First-principles data

crystal & symmetry & theory & wavenumber of the most intense infrared band [cm-1] & infrared intensity IIR of the strongest IR-active phonon [km/mol] & total IR intensity [km/mol] & ωLO,max [cm-1] \\
\hline
ZnAl2Se4 & Fd-3m, #227 & r2SCAN & 282 & 2471 & 3114 & 386 \\
LiAlMo2O8 & P-1 & r2SCAN & 688 & 1704 & 9934 & 1031 \\
CdI2-type VCl2 & P-3m1, #164 & r2SCAN+U+rVV10 and HSE06 & 275 & 262 & 299 & 329 \\
Ca3(BO3)2 & R-3c, #167 & r2SCAN & 1234 & 3225 & 7956 & 1370 \\
CuSn(NH3)2(OH)6 & P-1 & r2SCAN+rVV10 and HSE06 & 3313 & 3164 & 14772 & 3577 \\
V5O12 & C2, #5 & r2SCAN+U and HSE06 & 650 & 7747 & 29483 & 1074 \\
Y2SiO4Se & Pbcm, #57 & r2SCAN & 944 & 956 & 6389 & 999 \\
MnSc2SnO6 & R3, #146 & r2SCAN+U and HSE06 & 423 & 2810 & 9314 & 707 \\
marcasite FeTe2 & Pnnm, #58 & r2SCAN & 268 & 484 & 1571 & 307 \\
Ba2InO3Br & P4/nmm & r2SCAN & 247 & 1155 & 3822 & 619 \\
spinel MnIn2O4 & - & r2SCAN+U and HSE06 & 359 & 3293 & 4167 & 585 \\
Y6ZnSi2S14 & P3, #143 & r2SCAN & 504 & 1846 & 12374 & 577 \\
ZnFeF4 & Cmmm, #65 & r2SCAN+U and HSE06 & 287 & 400 & 1393 & 538 \\
BaYCuTe3 & Cmcm, #63 & r2SCAN+rVV10 and r2SCAN & 132 & 406 & 1136 & 200 \\
AlNbO4 & Pbcn, #60 & r2SCAN & 112 & 1324 & 9762 & 859 \\
LiCrMo2O8 & P-1 & r2SCAN+U and HSE06 & 650 & 2801 & 10990 & 1019 \\
BaSr3Co4O12 & P1, #1 & r2SCAN+U and PBEsol+U & 484 & 5047 & 13016 & 683 \\
BaSrCu2O4 & Amm2, #38 & r2SCAN and HSE06 & 442 & 1224 & 4306 & 669 \\
LaYCu2O2S2 & P4mm, #99 & r2SCAN & 346 & 2525 & 5422 & 578 \\
3R-MoTe2 & R3m & r2SCAN+rVV10 and r2SCAN & 238 & 269 & 296 & 293 \\
FeSn2(CN)6 & P-3, #147 & r2SCAN+rVV10 and r2SCAN & 2090 & 6648 & 11713 & 2136 \\
Al2Te5 & Cmc21, #36 & r2SCAN+rVV10 and r2SCAN & 57 & 785 & 2296 & 385 \\
Hf2Pt2AlSb & I-42d, #122 & r2SCAN & 166 & 387 & 1004 & 292 \\
columbite-type NiV2O6 & Pbcn, #60 & r2SCAN+U and HSE06 & 718 & 1966 & 13239 & 918 \\